DFT results

We ran r2SCAN on T2-Ta5SiB2 in I4/mcm and found that its conventional cell volume (32 atoms) is 445.8 Å³.
We ran LDA on stannite-type Cu$_{2}$CdGeTe$_{4}$ and found that its conventional cell volume is 442.0 Å³ and its number of formula units Z is 2.
We ran r2SCAN+D3(BJ) on rock-salt ZnO and found that its conventional cell volume is 76.84 Å³ and its number of atoms in the cell is 8.
When MgRhO$_{3}$ (magnesium rhodium oxide) in R$\bar{3}$ is calculated with r2SCAN, the conventional cell volume (hexagonal axes) is 313.5 Å³ and the number of formula units Z is 6.
We ran rev-vdW-DF2 on Sn$_{3}$Nb$_{3}$C$_{4}$Ge$_{2}$ in P3m1 and found that its conventional cell volume (12 atoms) is 223.0 Å³.
When In3Al2As5 in Imm2 is calculated with r2SCAN+D3(BJ), the conventional cell volume is 513.5 Å³ and the number of formula units Z is 2.
We ran PET-OMat-S (machine-learned potential) on MoNi4 in I4/m and found that its conventional cell volume (Z = 2) is 116.2 Å³.
When Cd(NH3)2Br2 in Cmm2 is calculated with r2SCAN+rVV10, the conventional cell volume is 291.7 Å³, the number of atoms in the cell is 22 and the volume per atom is 13.26 Å³.